Simulation summary

* K2NdIO6 in Fm-3m: r2SCAN energy separation between the two highest valence bands 0.00 eV
* CuGaSnS₄ in I4̄: r2SCAN energy separation between the two highest valence bands 0.00 eV
* Li₁₀PbSi₂O₁₀ in C2/m: r2SCAN energy separation between the two highest valence bands 0.42 eV
* K₂HfBr₆ in Fm3̄m: r2SCAN+rVV10 energy separation between the two highest valence bands 0.00 eV